DFT results

We ran r2SCAN meta-GGA on ordered BeSn0.5Ge0.5P2 [I-4, tetragonal] and found that its wavenumber shift per unit pressure of the highest-lying mode is 12.6 cm-1/GPa, its Grueneisen coefficient of the highest-lying vibrational mode is 1.78, its minimum Grüneisen coefficient of vibrational modes with wavenumbers of at least 50 cm-1 is -0.5 and its K is 84 GPa.